DFT results

When OsInGa2 (Pmn21, #31) is calculated with DFT-r2SCAN, the total spin moment is 0.00 μB/formula unit.

We ran rVV10 on TiVMoSnS8 (P2/m, #10) (remark: another spin order may be lower) and found that its magnetic moment is 1.20 μB per formula unit.

When zinc-blende AlAs (F-43m) is calculated with HSEsol, the net moment is 0.00 μB/formula unit.

When Eu4Be3Si5 (P-6m2, #187) is calculated with DFT-r2SCAN, the magnetic moment is 28.69 μB/formula unit.

We ran r2SCAN+rVV10 on FrAmCl6 (R-3m, #166) and found that its magnetic moment is 0.00 μB/formula unit.

When Mg2YCo2 (I4/mmm, #139) is calculated with MS0 (remark: another spin order may be lower), the magnetic moment per formula unit is 2.83 μB.

We ran DFT-r2SCAN on CaPtAl6 (P4/mmm, #123) and found that its total spin moment is 0.00 μB per formula unit.

We ran DFT-HSE06 on Li5VOF5 (P4/mmm, #123) and found that its total spin moment is 0.00 μB/formula unit.

When L12 Ni3Al is calculated with HSEsol, the total spin moment is 1.23 μB per formula unit.

When alpha-Na2IrO3 is calculated with AM05, the net magnetic moment is 0.99 μB per formula unit.

We ran r2SCAN+rVV10 on SrAlTaO5 (C2/c, #15) and found that its net magnetic moment is 0.00 μB per formula unit.

We ran r2SCANh on Ag2MoO5 (P-1) and found that its magnetic moment per formula unit is 0.00 μB.

We ran LDA+U+SOC on Ce2Ir3PdSi4 (P-4m2, #115) and found that its magnetic moment per formula unit is 0.05 μB.

When ScAsTe (Pnma, #62) is calculated with DFT-r2SCAN, the net moment is 0.00 μB/formula unit.

We ran HISS on CoPdNi2 (R3m) (remark: doubtful: the cell isn't fully relaxed) and found that its total magnetic moment is 4.06 μB per formula unit.

We ran r2SCAN+U on Ac2FeNpO8 (P-1, #2) and found that its net magnetic moment is 3.0 μB per formula unit.

We ran DFT-r2SCAN on TaOs2B (Cmcm, #63) and found that its total spin moment is 0.00 μB per formula unit.

We ran DFT-HSE06 on KLiO (P4/nmm) and found that its magnetic moment per formula unit is 0.00 μB.

When Zr5CdIn3 (P63/mcm, #193) is calculated with DFT-r2SCAN, the total magnetic moment is 0.00 μB/formula unit.

We ran DFT-r2SCAN on BaBeSiO4 (Cm) and found that its net moment is 0.00 μB/formula unit.

We ran DFT-PBEsol on TiRhCoSn (R3m, #160) and found that its magnetic moment is 0.00 μB per formula unit.

We ran DFT-r2SCAN on Na2Cd2O3 (I41md) and found that its total magnetic moment is 0.00 μB per formula unit.

When Y2ZrO2S2 (P63/mmc, #194) is calculated with DFT-r2SCAN, the net moment is 0.00 μB/formula unit.

When NiPt (R-3m, #166) is calculated with DFT-r2SCAN, the magnetic moment is 1.1 μB per formula unit.

When CaIn2Cl4 (Pbam, #55) is calculated with DFT-r2SCAN, the total spin moment is 0.00 μB/formula unit.

When Lu2I3Cl3 (R32, #155) is calculated with r2SCAN+rVV10, the net moment is 0.00 μB per formula unit.

When BeTi2N3 (P63mc, #186) is calculated with r2SCAN+rVV10, the total spin moment is 0.00 μB per formula unit.

When GdB6 (Pm-3m, #221) is calculated with DFT (LDA) (remark: other calculations of this phase find no net moment), the total magnetic moment is 7.11 μB per formula unit.

We ran rSCAN on NiCu (P-6m2, #187) (remark: doubtful) and found that its magnetic moment per formula unit is 0.32 μB.

We ran r2SCAN+U+rVV10 on Na4Fe3Ge3O12Cl (P-43n) and found that its magnetic moment is 0.00 μB per formula unit.

We ran DFT-HSE06 on Pt2Co5NiGe4 (Fmm2, #42) (remark: doubtful: the cell isn't fully relaxed; another spin order may be lower) and found that its total spin moment is 7.91 μB per formula unit.

We ran DFT-r2SCAN on IrCo2NiGa4 (R-3m, #166) (remark: other calculations of this phase find no net moment) and found that its net moment is 2.13 μB per formula unit.